Computed values

Formula, Symmetry, System, Method, Remark, Result
Cr4AlPdS8, I-4m2, -, DFT (r2SCAN), -, K/G 2.33; longitudinal speed of sound 6.17 km s⁻¹; speed of sound (transverse waves) 3.23 km s⁻¹; Debye sound velocity vD 3.61 km s⁻¹; Debye temperature 412 K; theoretical minimum κL 1.0 W/m·K
V2Dy5O12, P-1, -, hybrid DFT (HSE06), 4f moments left out, maximum absolute local magnetic moment on V (atomic-sphere integration) 0.40 μ_B
"amorphous lanthanum aluminum oxynitride (Al/(La+Al) = 0.39, N/(N+O) = 0.15)", -, -, r2SCAN+rVV10, a learned potential made the glass; this method failed its lab check; its conductivities tend to be low, Allen–Feldman thermal conductivity κAF at room temperature 0.750 W/m·K; coefficient of thermal diffusivity at room temperature 0.357 mm²/s
AlZn2AgTe4, I-42m, -, HISS, -, minimum optical phonon frequency ω_min at the Γ point (imaginary modes negative) 47.85 cm-1
Pd3Pb/SiGe(001) interface, -, -, DFT (r2SCAN), -, interfacial energy -0.20 J/m^2
Y2HoK3Se6, C2/m, -, r2SCAN+rVV10, -, density-of-states mass of conduction electrons 1.4 m0; electron effective density of states (Nc) at room temperature 4.1e+19 per cm³; energy difference between the first and second conduction bands 0.37 eV; hole mass 0.71 m0; mdh* 1.4 m0; valence-band effective DOS at room temperature 4.1e+19 per cm³
ScLiCs2Cl6, R-3m, -, r2SCAN+SOC, -, valence-band spin splitting Δv 0.00 meV; valence-band spin-splitting constant 0.00 eV Å; spin-orbit-induced spin splitting in the conduction band 0.00 meV; spin-splitting parameter α of the conduction band 0.00 eV Å
SrBr2·2H2O, C2/m, -, r2SCAN+rVV10, -, ΔE_hull 53 meV per atom; E_coh per atom 3.72 eV/atom; crystallographic density Dx 2.88 g/cc
Ni4Mg5Y9, P4/mmm, -, DFT (r2SCAN), -, average atomic basin volume of yttrium from Bader analysis 20.1 Å^3; average atomic basin volume of magnesium from Bader analysis 25.8 Å^3; average atomic basin volume of nickel from Bader analysis 31.6 Å^3
Sb1.875In0.125S3, Pnma, random alloy, r2SCAN+rVV10, -, mean Sb–S NN distance 2.66 Å; mean In–S NN distance 2.59 Å
WNb3PbRbO12, R3m, start: HSE06, G₀W₀@HSE06 with spin-orbit coupling, -, computed bandgap 4.1 eV
β-NaN3(01-12)/cubic Si(100) interface, -, -, r2SCAN+rVV10, -, interfacial work of separation 0.554 J/m^2; minimum atom–atom distance between film and substrate 1.93 Å; interface dipole (ID) -2.38 eV
PbCuEr, P63mc, -, hybrid DFT (HSE06), -, "intrinsic charge-carrier density (ni, 300 K) 5e+20 per cm³; intrinsic charge-carrier density (ni, 600 K) 5.2e+20 per cm³; intrinsic charge-carrier density (ni, 900 K) 5.5e+20 per cm³"
NbLi4KO5, P-1, H interstitial, hybrid DFT (HSE06), further charges may be stable, (+1/-1) charge transition level above the VBM 3.96 eV; (+1/-1) charge transition level below the CBM 1.64 eV
RhNbGe, F-43m, at 600 K, DFT (r2SCAN), -, frequency below which phonons contribute 50% of κL in 100 nm grains 119 cm-1; frequency below which phonons contribute 90% of κL in 100 nm grains 190 cm-1
GdNaO2, I41/amd, -, hybrid DFT (HSE06), -, computed bandgap 5.4 eV
TaMg2LaN4, Pmn21, -, DFT (r2SCAN), -, "single-axis rms displacement u_rms (La, 298 K) 0.084 Å; single-axis rms displacement u_rms (Mg, 298 K) 0.082 Å; single-axis rms displacement u_rms (Ta, 298 K) 0.065 Å; single-axis rms displacement u_rms (N, 298 K) 0.085 Å"
lanthanum orthoantimonate, P21/c, at 300 K, DFT (r2SCAN), -, frequency below which phonons contribute 50% of κL in 100 nm grains 66 cm-1; frequency below which phonons contribute 90% of κL in 100 nm grains 303 cm-1
Mo4SrBa3O16, P1, -, DFT (r2SCAN), signs depend on the cell's orientation, piezoelectric coefficient d31 0.1 pC/N; piezoelectric coefficient d32 0.6 pC/N; piezoelectric coefficient d33 -0.8 pC/N; piezoelectric coefficient d34 -0.9 pC/N; piezoelectric coefficient d35 -1.2 pC/N; piezoelectric coefficient d36 -1.4 pC/N
HfAg2As2O6, C2/m, positive charge carriers (holes), r2SCAN+SOC, -, Seebeck coefficient at 600 K and a carrier concentration of 1e+18 cm⁻³ 604 uV/K; Seebeck coefficient at 600 K and a carrier concentration of 1e+19 cm⁻³ 407 uV/K; Seebeck coefficient at 600 K and a carrier concentration of 1e+20 cm⁻³ 218 uV/K; Seebeck coefficient at 600 K and a carrier concentration of 1e+21 cm⁻³ 83 uV/K
hexagonal TaSi2(0001)/α-AlAsO4(0001) interface, -, -, r2SCAN+rVV10, -, minimum atom–atom distance between film and substrate 1.80 Å; interface dipole (ID) 0.27 eV
HgSr2As2, Cmc21, -, r2SCAN+rVV10, -, atomic volume 28 A^3/atom
Mg3Ge3V2O12, C2/m, -, r2SCAN+U, -, computed bandgap 1.6 eV
YSc2Fe, P21/m, -, DFT (r2SCAN), -, Sc–Fe nearest-neighbor distance 2.71 Å; Y–Fe nearest-neighbor distance 2.77 Å